[HSE06+BSE] A-type yttrium sesquioxide (P-3m1): n(589 nm) with excitonic effects = 2.171 [measured: Y2O3 (bixbyite, Ia-3): refractive index 1.91 (at 589 nm)]